First-principles data

tetragonal MgZn₂O₃ in I4̄m2, #119; PBE; volume of the unit cell: 149.6 Å³; number of formula units Z: 2; volume per atom: 12.47 Å³
hexagonal InS (indium monosulfide) in P6̄m2, #187; r2SCAN+rVV10; volume of the unit cell: 210.6 Å³; number of formula units Z: 4
rhombohedral SnAs₂Te₄ in R3̄m, #166; LDA; volume of the unit cell (hexagonal axes): 579.3 Å³; number of atoms in the cell: 21
orthorhombic Fe₃Co in Pmmn, #59; HSE06 (remark: doubtful: it relaxed to a cell whose proportions differ from the given one's by over 8%); volume of the unit cell: 99.84 Å³; number of formula units Z: 2
tetragonal Pd₂AgAl in P4/mmm, #123; HSE06; volume of the unit cell: 60.81 Å³; number of formula units Z: 1; volume per atom: 15.20 Å³
HfNbN in P4/nmm; SG4; volume of the unit cell (Z = 2): 82.41 Å³
PbHgSe2 in R-3m; MACE-MPA-0 (machine-learned potential); volume of the unit cell (hexagonal axes, Z = 3): 322.6 Å³
orthorhombic CeGdCuO₄ in Cmcm, #63; PBEsol; volume of the unit cell (28 atoms): 354.3 Å³